Simulation summary

Calculations on tantalum vanadium oxide (TaVO4) (#109) with DFT (r2SCAN) yield a volume of the unit cell of 265.0 Å³ and a number of atoms in the cell of 24. Calculations on the Cu-Sn compound Cu3Sn (#139) with r²SCAN+SOC yield a volume of the unit cell of 111.9 Å³ and a number of atoms in the cell of 8. With WC, we obtain for Al5P2As3 (#119) a volume of the unit cell of 443.1 Å³, a number of formula units Z of 2 and a volume per atom of 22.16 Å³. Calculations on tungsten nickel silicide (W2Ni3Si) (#38) with DFT (r2SCAN) yield a volume of the unit cell (Z = 4) of 288.5 Å³. With r²SCAN+rVV10, we obtain for platinum telluride (PtTe6) (#148) a volume of the unit cell (hexagonal axes) of 590.9 Å³ and a number of atoms in the cell of 21. With DFT-PBEsol, we obtain for lanthanum gallium silicide (La2GaSi) (#26) a volume of the unit cell of 205.4 Å³ and a number of formula units Z of 2. Calculations on Bi4GaGe4O14(AsO4) (#6) with hybrid DFT (HSE06) yield a volume of the unit cell (Z = 1) of 432.0 Å³. With DFT-PBEsol, we obtain for In3P2Sb (#156) a volume of the unit cell (6 atoms) of 169.8 Å³. With DFT (r2SCAN), we obtain for the Ca-Cu-Ga-Al compound CaCuGaAl2 (#107) a volume of the unit cell (10 atoms) of 184.5 Å³. Calculations on TmCoGa5 (P4/mmm) with DFT (r2SCAN) yield a volume of the unit cell (Z = 1) of 115.8 Å³. With DFT (r2SCAN), we obtain for nickel germanide (Ni5Ge) (#123) a volume of the unit cell (Z = 2) of 130.7 Å³ and a volume per atom of 10.89 Å³. Calculations on CaYCo2Al (Imm2) with vdW-DF-cx yield a volume of the unit cell (Z = 2) of 181.6 Å³. With DFT-PBEsol, we obtain for tin sulfide (SnS2) (#122) a volume of the unit cell of 330.0 Å³ and a number of formula units Z of 4. Calculations on tetragonal AgGaS2 with SCAN yield a volume of the unit cell of 345.0 Å³ and a number of atoms in the cell of 16. Calculations on As2S3 (#12) with PET-MAD-S 1.6+D3(BJ) (machine-learned potential) (remark: doubtful: it relaxed to a cell whose proportions differ from the given one's by over 8%) yield a volume of the unit cell (20 atoms) of 448.7 Å³. With DFT (r2SCAN), we obtain for BaBi2O6 (P-31m) a volume of the unit cell of 157.4 Å³ and a number of formula units Z of 1. Calculations on cubic K2SnCl6 with DFT-PBEsol yield a volume of the unit cell (Z = 4) of 975.9 Å³. Calculations on the Ba-Pd-In compound Ba2Pd2In3 (#12) with DFT (r2SCAN) yield a volume of the unit cell of 385.7 Å³ and a number of formula units Z of 2. With DFT-PBEsol, we obtain for LaGaSbBi (#20) a volume of the unit cell (Z = 4) of 446.9 Å³ and a volume per atom of 27.93 Å³. With HSE12s, we obtain for the Au-Ag-Sn compound Au2AgSn (#123) a volume of the unit cell (4 atoms) of 77.38 Å³ and a volume per atom of 19.34 Å³. With r²SCAN+U, we obtain for calcium cobalt oxide (CaCo2O4) (#59) a volume of the unit cell of 299.3 Å³ and a number of formula units Z of 4. Calculations on the Mg-Ag-Sn compound Mg2AgSn (#123) with DFT (r2SCAN) yield a volume of the unit cell (Z = 1) of 83.40 Å³. Calculations on L12 TaRh3 with DFT-PBEsol yield a volume of the unit cell (4 atoms) of 56.88 Å³. Calculations on Y2Sc2BN5 (I4/mmm) with PET-OMAD-S (machine-learned potential) yield a volume of the unit cell (Z = 2) of 240.2 Å³ and a volume per atom of 12.01 Å³.